DFT results

* GaCl2I (C2/m), at p = 4.5 GPa: r²SCAN+D3(BJ) lowest optical phonon frequency at Γ (imaginary shown as negative) 10.85 cm⁻¹
* gallium monochloride (GaCl) (C2/m), +2.4% shear deformation between [100] and [010]: optPBE-vdW lowest optical phonon frequency at Γ (imaginary shown as negative) 50.74 cm⁻¹